Simulation summary

TaW [Cmmm, #65] | r²SCAN | electronic density of states near the Fermi level (within about 0.2 eV): 0.738 states/eV per atom | average electron speed at the Fermi level: 6.535 10⁵ m/s | ħω_p (directional average): 7.774 eV | direction-averaged ρλ: 6.392 10⁻¹⁶ Ω m²
rammelsbergite (NiAs2) [Pnnm], (100) surface, 11.8 Å film | LDA | electronic density of states near the Fermi level (within about 0.2 eV): 0.347 states/eV per atom
Co2Si [P-62m] | HSE06 | electronic density of states near the Fermi level (within about 0.2 eV): 0.162 states/eV per atom | spin polarisation in the vicinity of the Fermi level: -22.26 % | largest atomic spin magnetic moment: 1.486 μ_B
AuAgIn [F-43m, #216] | r²SCAN | electronic density of states near the Fermi level (within about 0.2 eV): 0.386 states/eV per atom | average electron speed at the Fermi level: 11.36 10⁵ m/s
SbAlPAs [I41md, #109] | MS2 | electronic density of states near the Fermi level (within about 0.2 eV): 0.319 states/eV per atom
Cu6Si [R-3m, #166] | LDA | electronic density of states near the Fermi level (within about 0.2 eV): 0.279 states/eV per atom
V6Ni3Pt [Amm2], at 8 GPa | PBEsol | electronic density of states near the Fermi level (within about 0.2 eV): 0.939 states/eV per atom
Li5AgCu4 [Cmmm, #65] | mBEEF | electronic density of states near the Fermi level (within about 0.2 eV): 0.304 states/eV per atom
Pb2Sn2MgS5 [R3m], at 6 GPa | LDA | electronic density of states near the Fermi level (within about 0.2 eV): 0.038 states/eV per atom
ZrNbSe2Te2 [P-3m1, #164] | r²SCAN+rVV10 | electronic density of states near the Fermi level (within about 0.2 eV): 0.602 states/eV per atom
LaNiGeN [P4/nmm] | vdW-DF3-opt2 | electronic density of states near the Fermi level (within about 0.2 eV): 0.500 states/eV per atom
ZrAuGa, (11-20) thin film, about 9 Å thick, with silver in place of the outermost gold | LDA | electronic density of states near the Fermi level (within about 0.2 eV): 0.968 states/eV per atom